Simulation summary

- PuSF [P4/nmm]: DFT (r2SCAN) cell volume V (6 atoms) 105.8 Å³, volume per atom 17.64 Å³
- LaN [I-43m]: DFT (r2SCAN) unit-cell volume (Z = 8) 455.7 Å³, volume per atom 28.48 Å³
- YKCs2Br6 [Fm-3m]: r2SCAN+rVV10 unit cell volume 1575 Å³, number of atoms in the cell 40
- Hg3Au2La [P6/mmm]: DFT (r2SCAN) unit cell volume 140.3 Å³, number of atoms in the cell 6
- KLiSn2O2F6 [Pnma]: hybrid DFT (HSE06) volume of the conventional unit cell 716.2 Å³, number of atoms in the cell 48
- IrO2 [Pa-3]: r2SCAN+D3(BJ)-ATM unit cell volume (12 atoms) 115.8 Å³
- Nb2TaHfSi4 [Pmmm]: DFT-PBE cell volume (8 atoms) 130.1 Å³
- CuAgF3 [Imma]: DFT (r2SCAN) cell volume V (Z = 4) 242.8 Å³
- Sr2Zr7O16 [P-1]: DFT (r2SCAN) unit cell volume 315.5 Å³, number of formula units Z 1, volume per atom 12.62 Å³
- Ga2CaP2 [P63/mmc]: DFT (r2SCAN) cell volume V 209.2 Å³, number of formula units Z 2
- InAlPSb [R3m]: PET-MAD-S 1.6 (machine-learned potential) unit-cell volume (hexagonal axes) 326.3 Å³, number of formula units Z 3
- Al6CuNiPt2 [P3m1]: DFT-PBEsol unit cell volume (10 atoms) 150.2 Å³